Calculated properties

Compound & Space group & Functional & E$_g$^dir (evGW₀) [eV] \\
\hline
rock-salt MgS & Fm-3m, cubic & evGW0 from r²SCAN & 5.88 \\
ZnMg$_2$N$_2$ & P6$_3$/mmc, hexagonal & evGW0 from r²SCAN & 1.80 \\